Pb₄Sb₂O (space group I4/mmm, No. 139); PBE; unit cell volume: 416.6 Å³; number of atoms in the cell: 14; volume per atom: 29.76 Å³
L12 Fe₃Pt; rev-vdW-DF2; unit cell volume (Z = 1): 51.04 Å³; volume per atom: 12.76 Å³